{"compound": "VWO5", "space_group": "Pmn2_1, no. 31", "method": "r²SCAN+U", "volume of the unit cell [Å³]": 181.0, "number of atoms in the cell": 14}